Calculated properties

* TiZrSr2O6 (P4mm, tetragonal): MACE-MPA-0 (machine-learned potential) conventional cell volume 137.7 Å³, number of formula units Z 1
* zinc-blende lead selenide: PET-MAD-S 1.6 (machine-learned potential) unit cell volume 318.3 Å³, number of atoms in the cell 8
* PdNiCsF5 (Imma, orthorhombic): r2SCAN+rVV10 conventional cell volume (Z = 4) 498.6 Å³
* AmTh3O8 (R-3m, rhombohedral): r²SCAN conventional cell volume (hexagonal axes, 36 atoms) 513.4 Å³
* beryllium imide (P4/nmm, tetragonal): HSE06 volume of the conventional unit cell (6 atoms) 46.98 Å³
* molybdenum diarsenide (C2/m, monoclinic): r²SCAN volume of the conventional unit cell 203.5 Å³, number of formula units Z 4
* Ca3UO10C2 (C2/c, monoclinic): HSE06 cell volume V (Z = 4) 787.8 Å³
* GaInCu2Pt4 (P4/mmm, tetragonal): BEEF-vdW unit cell volume 246.4 Å³, number of formula units Z 2
* (HPOCl3)(AsF6) (Pnma): r2SCAN+rVV10 unit-cell volume 851.8 Å³, number of formula units Z 4, volume per atom 16.38 Å³
* chalcopyrite silver thiogallate (I-42d, tetragonal): r²SCAN unit cell volume (16 atoms) 343.8 Å³
* ZrHgI4 (C2/c, monoclinic): r2SCAN+rVV10 cell volume V (Z = 4) 1032 Å³, volume per atom 42.98 Å³
* ThMgLi2Te4 (P2/m, monoclinic): HSE06 volume of the unit cell (Z = 1) 227.3 Å³
* rock-salt SnSe (Fm-3m): PET-MAD-S 1.6 (machine-learned potential) volume of the unit cell (Z = 4) 219.4 Å³
* SrBaSbI (R3m, rhombohedral): HSE06 unit cell volume (hexagonal axes, Z = 3) 520.3 Å³
* P4Te3 (R-3m): r2SCAN+rVV10 volume of the conventional unit cell (hexagonal axes, 21 atoms) 472.1 Å³
* TiWO4 (Cmmm, orthorhombic): LDA cell volume 125.6 Å³, number of formula units Z 2